{"compound": "Rh7V", "space_group": "#225", "method": "PET-OMat-S (machine-learned potential)", "conventional cell volume (Z = 4) [Å³]": 444.8}
{"compound": "BaSb2S4", "space_group": "#12", "method": "r²SCAN+rVV10", "conventional cell volume (Z = 2) [Å³]": 365.4}
{"compound": "MnS", "space_group": "#194", "method": "PET-OMat-S (machine-learned potential)", "conventional cell volume [Å³]": 60.39, "number of atoms in the cell": 4, "volume per atom [Å³]": 15.10}
{"compound": "Al4InAsPSb3", "space_group": "#8", "method": "PBEsol", "conventional cell volume [Å³]": 534.2, "number of formula units Z": 2}
{"compound": "MoNbO4", "space_group": "Cmmm", "method": "PBEsol", "conventional cell volume [Å³]": 134.5, "number of formula units Z": 2}
{"compound": "SiTe", "space_group": "Cmc21", "method": "r²SCAN+rVV10", "conventional cell volume [Å³]": 229.8, "number of formula units Z": 4, "volume per atom [Å³]": 28.73}
{"compound": "GdTaN2", "space_group": "P63/mmc", "method": "r²SCAN", "conventional cell volume [Å³]": 98.64, "number of atoms in the cell": 8}
{"compound": "AlIr3Dy2", "space_group": "#166", "method": "r²SCAN", "conventional cell volume (hexagonal axes, 18 atoms) [Å³]": 318.4}
{"compound": "Mg2TlInI8", "space_group": "Cmmm", "method": "SevenNet-0 (machine-learned potential)", "conventional cell volume (24 atoms) [Å³]": 1009}
{"compound": "AgPt", "space_group": "#187", "method": "LDA", "conventional cell volume [Å³]": 30.52, "number of atoms in the cell": 2}
{"compound": "AlScBi2O6", "space_group": "#123", "method": "r²SCAN", "conventional cell volume (10 atoms) [Å³]": 118.2, "volume per atom [Å³]": 11.82}
{"compound": "α-Ta", "method": "AM05", "conventional cell volume [Å³]": 35.24, "number of atoms in the cell": 2}
{"compound": "β-GaSe", "space_group": "#194", "method": "LDA", "conventional cell volume [Å³]": 187.9, "number of atoms in the cell": 8}
{"compound": "C6H18B3Cl6N3Ge3", "space_group": "#161", "method": "rVV10", "conventional cell volume (hexagonal axes, 234 atoms) [Å³]": 3024}
{"compound": "baddeleyite-type TiO2", "space_group": "P21/c", "method": "r²SCAN", "conventional cell volume (Z = 4) [Å³]": 116.4}
{"compound": "Zn4MgO5", "space_group": "#82", "method": "r²SCAN+rVV10", "conventional cell volume [Å³]": 234.6, "number of formula units Z": 2}